Calculated properties

| compound | space group | method | result |
|---|---|---|---|
| H3SBr | R3m, no. 160 | rVV10 | cell volume V (hexagonal axes, 15 atoms) 229.3 Å³; volume per atom 15.29 Å³ |
| potassium lanthanum sulfide | R-3m, no. 166 | r2SCAN | cell volume V (hexagonal axes, Z = 3) 350.1 Å³ |
| ZrIrCuIn | F-43m, no. 216 | PBEsol | cell volume V (Z = 4) 266.0 Å³ |
| In2AlNP2 | Imm2, no. 44 | revPBE+D3(BJ) | cell volume V 232.5 Å³; number of formula units Z 2 |